Compound	Space group	System	Functional	Adsorption energy of CO by a learned potential, on a structure that it relaxed and DFT didn't [eV]
tetragonal ZrMnPd6	P4/mmm	(112) facet, slab: large	learned potential, on a structure that it relaxed and DFT didn't	-1.692